DFT results

monoclinic Rb₂TlPuSe₄ (#10) by r2SCAN+rVV10 → convex hull distance ΔE_hull 69 meV atom⁻¹, E_coh per atom 3.57 eV atom⁻¹, electronic density of states at the Fermi level N(EF) 0.29 per eV per atom, bare electronic specific heat coefficient γ 5.52 mJ/(mol K²), calculated density 6.20 g/cc, ΔHf (incl. SOC) -1.240 eV atom⁻¹
orthorhombic Mn₃Sn₂ (#62) by r²SCAN → convex hull distance ΔE_hull 0.0 meV atom⁻¹, E_coh per atom 3.30 eV atom⁻¹, electronic density of states at the Fermi level N(EF) 0.58 per eV per atom, bare electronic specific heat coefficient γ 6.85 mJ/(mol K²), calculated density 7.24 g/cc, ΔHf (incl. SOC) -0.061 eV atom⁻¹
Ag6AlF12 (R-3) by r²SCAN → Cv(50 K) 142 J/(mol K), Cv(100 K) 264 J/(mol K), Cv(200 K) 380 J/(mol K), Cv(298 K) 424 J/(mol K), Cv(600 K) 460 J/(mol K), Cv(1000 K) 469 J/(mol K)
orthorhombic RbVO(PO₄) (rubidium vanadyl phosphate) (#19) by r2SCAN+U → vibrational entropy S_vib at T = 50 K 20.0 J/(mol K), vibrational entropy S_vib at T = 100 K 56.0 J/(mol K), vibrational entropy S_vib at T = 200 K 118.4 J/(mol K), vibrational entropy S_vib at T = 298 K 168.0 J/(mol K), vibrational entropy S_vib at T = 600 K 278.4 J/(mol K), vibrational entropy S_vib at T = 1000 K 372.8 J/(mol K)
monoclinic MnZrTiSe₄ (#8) by r²SCAN → convex hull distance ΔE_hull 7 meV atom⁻¹, E_coh per atom 4.71 eV atom⁻¹, electronic density of states at the Fermi level N(EF) 0.26 per eV per atom, bare electronic specific heat coefficient γ 4.34 mJ/(mol K²), calculated density 5.57 g/cc
monoclinic WTi₂O₆ (#5) by PBEsol+DMFT → Sommerfeld coefficient γ 26.946 mJ/(mol K²)
tetragonal Ti₅CuSb₂ (#140) by PBEsol+DMFT at 600 K with a fixed double counting → percentage of magnetic-ion-derived states at the poorer edge of the DMFT gap Eg, reported as 0 if Eg is zero or set by a wide band 0.00 %, electronic heat capacity coefficient by DMFT 26.4 mJ/(mol K²)
monoclinic Pt₂NiCo₃ (#12) by PBEsol+DMFT → Sommerfeld coefficient γ 146.40 mJ/(mol K²)
orthorhombic Ru₂PtAg (#47) by PBEsol → softest optical mode frequency at q = 0 (negative if unstable) 108.2 cm⁻¹, average linear thermal expansion coefficient at 300 K 9.118 ppm/K, mean Gruneisen parameter ⟨γ⟩ (300 K) 2.269, constant-pressure heat capacity at 300 K 100.40 J/(mol K), S_298.15 142.32 J/(mol K)
tetragonal Y₃IrAu₂ (#123) by r²SCAN → convex hull distance ΔE_hull 27 meV atom⁻¹, E_coh per atom 5.29 eV atom⁻¹, electronic density of states at the Fermi level N(EF) 0.58 per eV per atom, bare electronic specific heat coefficient γ 8.16 mJ/(mol K²), calculated density 10.74 g/cc, ΔHf (incl. SOC) -0.912 eV atom⁻¹
cubic Ag₃Mg₄F₁₂ (#204) by r²SCAN → vibrational entropy S_vib at T = 50 K 42 J/(mol K), vibrational entropy S_vib at T = 100 K 141 J/(mol K), vibrational entropy S_vib at T = 200 K 334 J/(mol K), vibrational entropy S_vib at T = 298 K 486 J/(mol K), vibrational entropy S_vib at T = 600 K 792 J/(mol K), vibrational entropy S_vib at T = 1000 K 1028 J/(mol K)
monoclinic K₃BS₃ (#14) by r2SCAN+rVV10 → vibrational entropy S_vib at T = 50 K 31.5 J/(mol K), vibrational entropy S_vib at T = 100 K 88.2 J/(mol K), vibrational entropy S_vib at T = 200 K 173.6 J/(mol K), vibrational entropy S_vib at T = 298 K 231.7 J/(mol K), vibrational entropy S_vib at T = 600 K 343.7 J/(mol K), vibrational entropy S_vib at T = 1000 K 430.5 J/(mol K)
Sr2Mg4Au3In (P-4m2) by r²SCAN → convex hull distance ΔE_hull 82 meV atom⁻¹, E_coh per atom 2.84 eV atom⁻¹, electronic density of states at the Fermi level N(EF) 0.52 per eV per atom, bare electronic specific heat coefficient γ 12.2 mJ/(mol K²), calculated density 6.61 g/cc, ΔHf (incl. SOC) -0.544 eV atom⁻¹
tetragonal ZrPtAu (#107) by r²SCAN → convex hull distance ΔE_hull 16 meV atom⁻¹, E_coh per atom 5.89 eV atom⁻¹, electronic density of states at the Fermi level N(EF) 0.35 per eV per atom, bare electronic specific heat coefficient γ 2.46 mJ/(mol K²), calculated density 14.82 g/cc, ΔHf (incl. SOC) -0.955 eV atom⁻¹
rhombohedral ScNbNi₂Sn₂ (#160) by r²SCAN → Cv(50 K) 30.6 J/(mol K), Cv(100 K) 85.8 J/(mol K), Cv(200 K) 127.8 J/(mol K), Cv(298 K) 139.2 J/(mol K), Cv(600 K) 147.0 J/(mol K), Cv(1000 K) 148.8 J/(mol K)
orthorhombic W₄Mo₄Cr (#69) by r²SCAN → convex hull distance ΔE_hull 80 meV atom⁻¹, E_coh per atom 6.36 eV atom⁻¹, electronic density of states at the Fermi level N(EF) 0.47 per eV per atom, bare electronic specific heat coefficient γ 9.99 mJ/(mol K²), calculated density 14.07 g/cc, ΔHf (incl. SOC) 0.081 eV atom⁻¹
InNiSb (F-43m) by r²SCAN → softest optical mode frequency at q = 0 (negative if unstable) 140.2 cm⁻¹, average linear thermal expansion coefficient at 300 K 14.61 ppm/K, mean Gruneisen parameter ⟨γ⟩ (300 K) 2.075, constant-pressure heat capacity at 300 K 75.09 J/(mol K), S_298.15 118.35 J/(mol K)
hexagonal PrMg₂Cu₉ (#194) by r²SCAN → convex hull distance ΔE_hull 0.0 meV atom⁻¹, electronic density of states at the Fermi level N(EF) 0.37 per eV per atom, bare electronic specific heat coefficient γ 10.6 mJ/(mol K²), calculated density 7.21 g/cc
tetragonal Ni₁₂AlAs₃ (#123) by r²SCAN → convex hull distance ΔE_hull 51 meV atom⁻¹, E_coh per atom 4.46 eV atom⁻¹, electronic density of states at the Fermi level N(EF) 0.61 per eV per atom, bare electronic specific heat coefficient γ 23.0 mJ/(mol K²), calculated density 8.93 g/cc
SrAg2V4O12 (P4/nbm) by r²SCAN → vibrational entropy S_vib at T = 50 K 49 J/(mol K), vibrational entropy S_vib at T = 100 K 142 J/(mol K), vibrational entropy S_vib at T = 200 K 312 J/(mol K), vibrational entropy S_vib at T = 298 K 443 J/(mol K), vibrational entropy S_vib at T = 600 K 722 J/(mol K), vibrational entropy S_vib at T = 1000 K 950 J/(mol K)
cubic double perovskite strontium chromium rhenium oxide (Sr2CrReO6) by r2SCAN+U → convex hull distance ΔE_hull 0.0 meV atom⁻¹, electronic density of states at the Fermi level N(EF) 0.26 per eV per atom, bare electronic specific heat coefficient γ 6.1 mJ/(mol K²), calculated density 7.08 g/cc, ΔHf (incl. SOC) -2.647 eV atom⁻¹
hexagonal La₂Ag₆Al₃ (#189) by r²SCAN → convex hull distance ΔE_hull 96 meV atom⁻¹, E_coh per atom 3.51 eV atom⁻¹, electronic density of states at the Fermi level N(EF) 0.42 per eV per atom, bare electronic specific heat coefficient γ 10.9 mJ/(mol K²), calculated density 7.00 g/cc
HoAsO (Imm2) by r²SCAN → convex hull distance ΔE_hull 4 meV atom⁻¹, electronic density of states at the Fermi level N(EF) 0.13 per eV per atom, bare electronic specific heat coefficient γ 0.93 mJ/(mol K²), calculated density 7.85 g/cc
tetragonal Y₂SnSe (#141) by r2SCAN+rVV10 → convex hull distance ΔE_hull 2 meV atom⁻¹, E_coh per atom 5.22 eV atom⁻¹, electronic density of states at the Fermi level N(EF) 0.17 per eV per atom, bare electronic specific heat coefficient γ 1.60 mJ/(mol K²), calculated density 5.78 g/cc, ΔHf (incl. SOC) -1.505 eV atom⁻¹